DFT results

According to DFT (r2SCAN), Ag2Au9Ga in P4/mmm has an average volume of silver atoms by Bader partitioning of 15.2 Å3, an average volume of gold atoms by Bader partitioning of 18.3 Å3 and an average volume of gallium atoms by Bader partitioning of 12.9 Å3.
At the r²SCAN+rVV10 level, a neutral S vacancy in HfPdS2 in P3m1 shows a M_tot(with vacancy) − M_tot(pristine) of 0.00 μB.